Simulation summary

MACE-MPA-0 (machine-learned potential) gives Ta₂NbSi₃C₆ in P3m1 an atomic volume of 12.4 Å3/atom.

r2SCAN+U gives BiFe₁₀O₁₆ in C2/m a net magnetic moment μ of 1.07 μB/atom.

r2SCAN+rVV10 shifted to the HSE06 gap predicts that CsDyGeI₆ in P312 has a n_∞ of 2.06, a high-frequency dielectric constant ε_∞ of 4.26, a refractive index n (λ = 589 nm) of 2.18, a birefringence in the long-wavelength limit of 0.058, a birefringence Δn at 589 nm of 0.088 and a constringence of 12.

DFT-r2SCAN gives Y₃RhIn₃Ge₂ in P-62m an absorptive part ε_2 of the interband dielectric function averaged from 800 to 2500 nm of 14.

Experimentally, Cu2Se (cubic, Fm-3m) has a density of 6.749 g/cm³ (303 K). Experimentally, Cu2Se (phase not stated) has a cohesive energy of 3.34 eV per atom (heats of formation). r2SCAN+rVV10 gives copper(I) selenide (Cu₂Se) in P42₁2 a D_calc of 6.38 g/cm³, a decomposition energy (negative if stable) of 59 meV/atom, a cohesive energy (E_coh) of 3.75 eV per atom and an electronic density of states at the Fermi level N(E_F) of 0.02 per eV per atom.

DFT-r2SCAN gives SrNi₃Zn₂ in P6/mmm an absolute value of eQV_zz/h at the nickel nucleus of 10.4 MHz, a highest NQR transition frequency for Ni of 5.31 MHz, an EFG V_zz (Zn) of -7.39 ×10²¹ V/m², an asymmetry parameter of the electric field gradient at Zn of 0.00, an absolute value of eQV_zz/h at the zinc nucleus of 21.8 MHz and a highest NQR transition frequency for Zn of 6.54 MHz.

DFT-HSE06 predicts that diffusion of interstitial Ag in zircon-type hafnium silicate (neutral charge state, unpaired electrons: 1) (remark: this method missed its lab check) has a migration energy along the [0 0 1] direction of 0.08 eV.

r2SCAN+rVV10 predicts that RhGa₃P₂ in P6₃/mmc has a net magnetic moment μ of 0.00 μB/atom.

r2SCAN + SOC gives electrons in AsSeS in P21 (remark: The undoped crystal's own electrons and holes change the coefficient by 10 μV/K or more up to 10¹⁸ per cm³ at 900 K, and the second set's often at heavier doping and lower temperature too. Those values hang on the gap, and on giving electrons and holes the same relaxation time. r2SCAN usually makes a gap too narrow. HSE06 gives these bands a gap of 1.90 eV) a Seebeck coefficient S at T = 600 K and doping concentration 1e+18 cm⁻³ of -672 μV/K, a Seebeck coefficient S at T = 600 K and doping concentration 1e+19 cm⁻³ of -474 μV/K, a Seebeck coefficient S at T = 600 K and doping concentration 1e+20 cm⁻³ of -278 μV/K and a Seebeck coefficient S at T = 600 K and doping concentration 1e+21 cm⁻³ of -106 μV/K.

r2SCAN with HSE06 band edges gives an Al atom occupying a Mg lattice site in calcium magnesium pyrophosphate (CaMgP₂O₇) in P-1 (under the most favorable growth conditions for the defect) (remark: further charges may be stable) a formation energy at the VBM for charge state +1 of -2.76 eV and a formation energy at the VBM for charge state -1 of 9.99 eV.

CHGNet 0.3.0 (machine-learned potential) predicts that YGe₃ in Cmcm (remark: without LO-TO splitting) has a maximum zone-center phonon frequency (no LO-TO splitting) of 189 1/cm.

DFT-r2SCAN gives SrZnP in Pnma a Zn 3d electron count per atom (filled states) of 10, a mean energy of the filled zinc 3d states measured from the Fermi level of -6.97 eV, a P 3p electron count per atom (filled states) of 4.8 and a mean energy of the filled phosphorus 3p states measured from the Fermi level of -1.80 eV.